r2SCAN with spin–orbit coupling gives hole-type charge carriers in iridarsenite (IrAs2) in P2_1/c, #14 (remark: The undoped crystal's own electrons and holes change the coefficient by 10 μV/K or more up to 10¹⁸ per cm³ at 900 K, and the second set's often at heavier doping and lower temperature too. Those values hang on the gap, and on giving electrons and holes the same relaxation time. r2SCAN usually makes a gap too narrow. HSE06 gives these bands a gap of 1.28 eV) a highest power factor over relaxation time (with a coefficient of at least 100 microvolt per K, 300 K) of 25 ×10¹⁰ W/(m K² s). HSE06 with spin–orbit coupling gives electron carriers in Bi(HSeO3)(SeO3) in Cmc2_1, #36 a highest power factor over relaxation time (300 K) of 4.9 ×10¹⁰ W/(m K² s), a highest power factor over relaxation time (600 K) of 11 ×10¹⁰ W/(m K² s) and a highest power factor over relaxation time (900 K) of 16 ×10¹⁰ W/(m K² s). r2SCAN with spin–orbit coupling predicts that hole-type charge carriers in RbYTe2 in P6_3/mmc, #194 has a highest power factor over relaxation time (300 K) of 5.7 ×10¹⁰ W/(m K² s), a highest power factor over relaxation time (600 K) of 11 ×10¹⁰ W/(m K² s) and a highest power factor over relaxation time (900 K) of 17 ×10¹⁰ W/(m K² s). HSE06 with spin–orbit coupling gives hole-type charge carriers in C2H6KN4O4P in Fdd2, #43 (remark: The holes are so heavy that they may hop rather than move in bands, which the calculation assumes) a highest power factor over relaxation time (300 K) of 5.3 ×10¹⁰ W/(m K² s), a highest power factor over relaxation time (600 K) of 4.3 ×10¹⁰ W/(m K² s) and a highest power factor over relaxation time (900 K) of 4.1 ×10¹⁰ W/(m K² s). r2SCAN with spin–orbit coupling gives electron carriers in LaInPO in R-3m, #166 a highest power factor over relaxation time (300 K) of 12 ×10¹⁰ W/(m K² s), a highest power factor over relaxation time (600 K) of 28 ×10¹⁰ W/(m K² s) and a highest power factor over relaxation time (900 K) of 43 ×10¹⁰ W/(m K² s). HSE06 with spin–orbit coupling gives hole-type charge carriers in Sr5Sb3F in I4/mcm, #140 a highest power factor over relaxation time (300 K) of 2.9 ×10¹⁰ W/(m K² s), a highest power factor over relaxation time (600 K) of 9.1 ×10¹⁰ W/(m K² s) and a highest power factor over relaxation time (900 K) of 17 ×10¹⁰ W/(m K² s). r2SCAN with spin–orbit coupling predicts that electron carriers in Ag2CuAsS4 in I-4, #82 (remark: The undoped crystal's own electrons and holes change the coefficient by 10 μV/K or more up to 10¹⁸ per cm³ at 600 K and up to 10¹⁹ at 900 K, and the second set's often at heavier doping and lower temperature too. Those values hang on the gap, and on giving electrons and holes the same relaxation time. r2SCAN usually makes a gap too narrow. HSE06 gives these bands a gap of 1.34 eV) has a highest power factor over relaxation time (300 K) of 5.1 ×10¹⁰ W/(m K² s), a highest power factor over relaxation time (600 K) of 16 ×10¹⁰ W/(m K² s) and a highest power factor over relaxation time (900 K) of 26 ×10¹⁰ W/(m K² s). r2SCAN with spin–orbit coupling predicts that electron carriers in Ag6MgF8 in R-3, #148 (remark: The undoped crystal's own electrons and holes change the coefficient by 10 μV/K or more up to 10¹⁸ per cm³ at 900 K, and the second set's often at heavier doping and lower temperature too. Those values hang on the gap, and on giving electrons and holes the same relaxation time. r2SCAN usually makes a gap too narrow. HSE06 gives these bands a gap of 2.28 eV) has a highest power factor over relaxation time (300 K) of 3.0 ×10¹⁰ W/(m K² s), a highest power factor over relaxation time (600 K) of 8.4 ×10¹⁰ W/(m K² s) and a highest power factor over relaxation time (900 K) of 15 ×10¹⁰ W/(m K² s). HSE06 with spin–orbit coupling gives hole-type charge carriers in Mg6Bi2AsN in Fm-3m, #225 a highest power factor over relaxation time (with a coefficient of at least 100 microvolt per K, 300 K) of 4.7 ×10¹⁰ W/(m K² s) and a highest power factor over relaxation time (with a coefficient of at least 100 microvolt per K, 600 K) of 26 ×10¹⁰ W/(m K² s). HSE06 with spin–orbit coupling gives electron carriers in ZnBe2Te3 in Cc, #9 a highest power factor over relaxation time (300 K) of 13 ×10¹⁰ W/(m K² s), a highest power factor over relaxation time (600 K) of 34 ×10¹⁰ W/(m K² s) and a highest power factor over relaxation time (900 K) of 67 ×10¹⁰ W/(m K² s). r2SCAN with spin–orbit coupling gives hole-type charge carriers in Sr2BiAlS5 in Cmc2_1, #36 a highest power factor over relaxation time (300 K) of 12 ×10¹⁰ W/(m K² s), a highest power factor over relaxation time (600 K) of 24 ×10¹⁰ W/(m K² s) and a highest power factor over relaxation time (900 K) of 29 ×10¹⁰ W/(m K² s). HSE06 with spin–orbit coupling predicts that electrons in Rb5InPb8 in R-3m has a highest power factor over relaxation time (300 K) of 22 ×10¹⁰ W/(m K² s), a highest power factor over relaxation time (600 K) of 38 ×10¹⁰ W/(m K² s) and a highest power factor over relaxation time (900 K) of 44 ×10¹⁰ W/(m K² s). r2SCAN with spin–orbit coupling predicts that electron carriers in SmMgTl in P-62m, #189 (remark: The undoped crystal's own electrons and holes change the coefficient by 10 μV/K or more up to 10²⁰ per cm³ at 300 K, up to 10²¹ at 600 K and up to 10²¹ at 900 K, and the second set's often at heavier doping and lower temperature too. Those values hang on the overlap, and on giving electrons and holes the same relaxation time. r2SCAN can close a real gap. In the DFT code and without spin-orbit coupling, HSE06 gives these bands no gap) has a highest power factor over relaxation time (300 K) of 6.4 ×10¹⁰ W/(m K² s), a highest power factor over relaxation time (600 K) of 19 ×10¹⁰ W/(m K² s) and a highest power factor over relaxation time (900 K) of 22 ×10¹⁰ W/(m K² s). r2SCAN with spin–orbit coupling predicts that hole-type charge carriers in Li2C6H4O8S2·2H2O in P-1, #2 (remark: The holes are so heavy that they may hop rather than move in bands, which the calculation assumes) has a highest power factor over relaxation time (300 K) of 5.3 ×10¹⁰ W/(m K² s), a highest power factor over relaxation time (600 K) of 4.3 ×10¹⁰ W/(m K² s) and a highest power factor over relaxation time (900 K) of 3.2 ×10¹⁰ W/(m K² s). r2SCAN with spin–orbit coupling gives hole-type charge carriers in Sr2Cu2ZnO2S2 in I4/mmm, #139 a highest power factor over relaxation time (with a coefficient of at least 100 microvolt per K, 300 K) of 6.8 ×10¹⁰ W/(m K² s) and a highest power factor over relaxation time (with a coefficient of at least 100 microvolt per K, 600 K) of 15 ×10¹⁰ W/(m K² s). HSE06 with spin–orbit coupling predicts that electron carriers in SrAgP in P6_3/mmc, #194 has a highest power factor over relaxation time (300 K) of 33 ×10¹⁰ W/(m K² s), a highest power factor over relaxation time (600 K) of 86 ×10¹⁰ W/(m K² s) and a highest power factor over relaxation time (900 K) of 130 ×10¹⁰ W/(m K² s). r2SCAN with spin–orbit coupling predicts that hole-type charge carriers in Be2PN3 in Cmc2_1, #36 has a highest power factor over relaxation time (with a coefficient of at least 100 microvolt per K, 300 K) of 8.2 ×10¹⁰ W/(m K² s). r2SCAN with spin–orbit coupling gives hole-type charge carriers in Pd2Sc2O7 in Fd-3m, #227 a highest power factor over relaxation time (300 K) of 23 ×10¹⁰ W/(m K² s), a highest power factor over relaxation time (600 K) of 32 ×10¹⁰ W/(m K² s) and a highest power factor over relaxation time (900 K) of 32 ×10¹⁰ W/(m K² s). HSE06 with spin–orbit coupling predicts that electron carriers in Zn2P2Se6 in R-3, #148 has a highest power factor over relaxation time (300 K) of 11 ×10¹⁰ W/(m K² s), a highest power factor over relaxation time (600 K) of 38 ×10¹⁰ W/(m K² s) and a highest power factor over relaxation time (900 K) of 61 ×10¹⁰ W/(m K² s). r2SCAN with spin–orbit coupling gives electron carriers in AgMgInSe3 in Cm, #8 (remark: The undoped crystal's own electrons and holes change the coefficient by 10 μV/K or more up to 10¹⁸ per cm³ at 900 K, and the second set's often at heavier doping and lower temperature too. Those values hang on the gap, and on giving electrons and holes the same relaxation time. r2SCAN usually makes a gap too narrow. HSE06 gives these bands a gap of 1.21 eV) a highest power factor over relaxation time (300 K) of 1.5 ×10¹⁰ W/(m K² s), a highest power factor over relaxation time (600 K) of 4.0 ×10¹⁰ W/(m K² s) and a highest power factor over relaxation time (900 K) of 7.2 ×10¹⁰ W/(m K² s). r2SCAN with spin–orbit coupling gives electron carriers in CaZrO3 in Cmcm, #63 a highest power factor over relaxation time (300 K) of 4.7 ×10¹⁰ W/(m K² s), a highest power factor over relaxation time (600 K) of 18 ×10¹⁰ W/(m K² s) and a highest power factor over relaxation time (900 K) of 35 ×10¹⁰ W/(m K² s). r2SCAN with spin–orbit coupling gives holes in Ti2Pt2GaSb in I-42d (remark: The undoped crystal's own electrons and holes change the coefficient by 10 μV/K or more up to 10¹⁸ per cm³ at 600 K and up to 10¹⁹ at 900 K, and the second set's often at heavier doping and lower temperature too. Those values hang on the gap, and on giving electrons and holes the same relaxation time. HSE06 gives these bands a gap of 1.34 eV) a highest power factor over relaxation time (300 K) of 11 ×10¹⁰ W/(m K² s), a highest power factor over relaxation time (600 K) of 23 ×10¹⁰ W/(m K² s) and a highest power factor over relaxation time (900 K) of 28 ×10¹⁰ W/(m K² s). r2SCAN with spin–orbit coupling gives electron carriers in LaMg2TaN4 in Pmn2_1, #31 a highest power factor over relaxation time (with a coefficient of at least 100 microvolt per K, 900 K) of 15 ×10¹⁰ W/(m K² s). r2SCAN with spin–orbit coupling gives holes in cubic antiperovskite Ca3GeO in Pm-3m (remark: The undoped crystal's own electrons and holes change the coefficient by 10 μV/K or more up to 10¹⁹ per cm³ at 600 K and up to 10¹⁹ at 900 K, and the second set's often at heavier doping and lower temperature too. Those values hang on the gap, and on giving electrons and holes the same relaxation time. r2SCAN usually makes a gap too narrow. HSE06 gives these bands a gap of 0.44 eV) a highest power factor over relaxation time (300 K) of 5.0 ×10¹⁰ W/(m K² s), a highest power factor over relaxation time (600 K) of 16 ×10¹⁰ W/(m K² s) and a highest power factor over relaxation time (900 K) of 32 ×10¹⁰ W/(m K² s).